First-principles data

AgRhS₂ (101̄7) (R3m) | DFT-r2SCAN | surface energy 0.70 J/m2
MnCd₈Ge₇P₁₆ (I4̄) | r2SCANh | density 4.55 g/cm³ | energy above competing phases 45 meV/atom
Ba2HoUO6 (I4/m) | DFT-HSE06 (remark: 4f moments left out) | sizes of the largest moments within atomic spheres (U) 0.88 μB
BaHfSe₃ (P6₃/mmc) | r2SCAN+rVV10 | formation energy -1.88 eV/atom
Zr₃IrS (Cmcm) | DFT-r2SCAN | wavelength (dip in reflectance) 420 nm | reflectance (dip in reflectance) 39 %
RbNa2LaBr6 (R3) | r2SCAN+rVV10 shifted to the HSE06 gap | refractive index at long wavelengths 1.69 | electronic permittivity 2.86 | refractive index at 589 nm 1.72 | birefringence at long wavelengths 0.003 | birefringence at 589 nm 0.003 | Abbe number 37
InNb₆S₈ (P3̄) | DFT-r2SCAN | permittivity at 633 nm (ε1) 12 | permittivity at 633 nm (ε2) 13
ScIrAl₅ (P4/mmm) | DFT-r2SCAN | interband ε2 (3 eV) 13 | interband ε2 (5 eV) 9.4
MnGe₂O₆ (P4₂/mnm) | r2SCAN+U | net magnetic moment 0.33 μB/atom
LaCu₂P₂ (100) (P4/nmm), 6.3 Å thick | DFT-HSE06 | computed band gap 0.00 eV
Ba₅PdSe₄ (I4/mmm) | r2SCAN+rVV10 | electron density of states mass 1.0 m_e | effective density of conduction states at 300 K 2.6e+19 per cm³ | distance to the next conduction band 0.86 eV | hole mass 0.28 m_e | hole density of states mass 1.1 m_e | effective density of valence states at 300 K 3.1e+19 per cm³
I4/m Ta₄N₅(100)/C2/m As₂Te₃(001) junction | r2SCAN+rVV10 (remark: this method failed a lab check: work of separation) | work of separation 1.84 J/m²